Computed values

| compound | space group | method | result |
|---|---|---|---|
| marcasite-type OsP2 | Pnnm | r2SCAN0 | volume of the unit cell 86.76 Å³; number of atoms in the cell 6; volume per atom 14.46 Å³ |
| LiAgSiS3 | C222_1, orthorhombic | DFT-r2SCAN | volume of the unit cell (24 atoms) 491.8 Å³; volume per atom 20.49 Å³ |
| BaSr2RuO5 | Imm2, orthorhombic | DFT-PBEsol | volume of the unit cell (18 atoms) 269.7 Å³ |
| Ta3Nb2CrN6 | P3, trigonal | DFT-PBEsol | volume of the unit cell (Z = 1) 130.5 Å³ |
| YCoAl2 | Cmcm, orthorhombic | DFT-r2SCAN | volume of the unit cell (Z = 4) 282.2 Å³ |
| NaCl-type NdN | - | DFT-PBE | volume of the unit cell 137.9 Å³; number of formula units Z 4; volume per atom 17.24 Å³ |
| SrScPt2Zn | I-4m2 | BEEF-vdW | volume of the unit cell 220.9 Å³; number of atoms in the cell 10 |
| Cu3SbS4 | I-43m, cubic | DFT-r2SCAN | volume of the unit cell (16 atoms) 287.2 Å³; volume per atom 17.95 Å³ |
| Pb2BiTaO6 | P4/mmm, tetragonal | DFT-PBEsol | volume of the unit cell 149.7 Å³; number of formula units Z 1 |
| Zn3RuO5 | Pmma, orthorhombic | r2SCAN+U | volume of the unit cell 202.5 Å³; number of atoms in the cell 18; volume per atom 11.25 Å³ |
| Ga2AlNP2 | I-4m2, tetragonal | PET-OMat-S (machine-learned potential) | volume of the unit cell 209.9 Å³; number of formula units Z 2 |
| In4PbTe3 | I4/mcm, tetragonal | PET-OMAD-S (machine-learned potential) | volume of the unit cell 938.1 Å³; number of formula units Z 4 |